Calculated properties

According to r2SCAN+rVV10 and r2SCAN, Ba2BiInS5 (Cmc21) (remark: signs depend on the cell's orientation) has a piezoelectric strain coefficient (d15) of 12.0 pC/N, a piezoelectric strain coefficient (d24) of 7.2 pC/N, a piezoelectric strain coefficient (d31) of 0.4 pC/N, a piezoelectric strain coefficient (d32) of 8.6 pC/N and a piezoelectric strain coefficient (d33) of -6.4 pC/N.
At the r2SCAN+U level, double perovskite Ca2FeReO6 shows an electron mass (along b) of 2.2 m_e, an electron mass (at 5° from c) of 2.8 m_e and an electron mass (at 5° from the normal to the bc plane) of 4.8 m_e.
At the PBEsol level, the (10-10) surface of Ti2Si (P-62m) (t_film = 5.9 Å) shows a work function of 4.10 eV.
At the r2SCAN+rVV10 level, KLaO2(10-14) (R-3m) on top of CsPbF3(100) (Pm-3m) shows a work of separation of 0.418 J/m², a shortest distance across of 2.54 Å and an interface dipole of 0.534 eV.
According to r2SCAN+U, DyVO3 (Pnma) has a density of 7.72 g/cm³.
According to r2SCAN+DMFT at 600 K with a fixed double counting, paramagnetic, ThFe4B (P6/mmm) (double counting: fixed, kelvin: 600) has a paramagnet's gap by DMFT of 0.0 eV, a paramagnet's largest lasting local moment along one axis by DMFT of 1.56 μB and a largest instantaneous local moment along one axis by DMFT of 2.24 μB.
According to r2SCAN, a random solid solution of Cd0.633Mg0.367CN2 (R-3m) has a mean nearest neighbour distances (Cd–N) of 2.37 Å and a mean nearest neighbour distances (Mg–N) of 2.22 Å.
According to r2SCAN shifted to the HSE06 gap, Cs3PrAc2O6 (C2/m) has a refractive index at 589 nm (perpendicular to the ab plane) of 1.90, a refractive index at 589 nm (along a) of 1.95 and a refractive index at 589 nm (along b) of 1.95.
At the r2SCAN+rVV10 level, Cs2Np2PuTe6 (C2/m) shows an electrons per atom (filled shells, Pu 5f) of 5.2, a band centre from the Fermi level (filled shells, Pu 5f) of -1.42 eV, an electrons per atom (filled shells, Te 5s) of 1.7, a band centre from the Fermi level (filled shells, Te 5s) of -10.47 eV, an electrons per atom (filled shells, Te 5p) of 4.5 and a band centre from the Fermi level (filled shells, Te 5p) of -1.99 eV.
According to r2SCAN, Mg2HfGa5 (I4/mmm) has a density of states within about 0.2 eV of the Fermi level of 0.300 states/eV per atom.
According to r2SCAN+U shifted to the HSE06 gap, spessartine garnet Mn3Al2Si3O12 has a refractive index at long wavelengths of 1.76, an electronic permittivity of 3.11, a refractive index at 589 nm of 1.78, a Abbe number of 65, an onset of direct absorption at 1 per μm of 6.22 eV and a calculated onset above band gap of 0.84 eV. When it is measured, the refractive index is 1.8 (spessartine garnet, at 589 nm, natural gem).
At the r2SCAN level, Gd2CoZnAs2O2 (P-4m2) shows an electron effective mass of 0.92 electron masses.
At the r2SCAN-L level, VWB2 (Imm2) shows a density of states within about 0.4 eV of the Fermi level of 0.492 states/eV per atom.
According to r2SCAN, PbO (Aem2) has a density of 9.12 g/cm³, an energy above competing phases of 21 meV/atom and a cohesive energy of 4.06 eV/atom. Experiment gives PbO (phase not stated) a density of 9.5 g/cm³ (given as relative density) and a cohesive energy of 661.5 kJ/mol, or 3.428 eV per atom (298 K).
At the r2SCAN+rVV10 level, Ba4TiP4 (P-43n) (at 600 K) shows a median free path (heat carriers) of 51 nm, a median speed (heat carriers) of 2.0 km/s and a median lifetime (heat carriers) of 20 ps.
At the PBEsol level, In (R-3m) (remark: doubtful) shows a phonon-limited resistivity at 300 K of 12.0 μΩ cm. Experiment gives In (face-centered tetragonal, I4/mmm) a resistivity of 8.4 μΩ cm (273 K).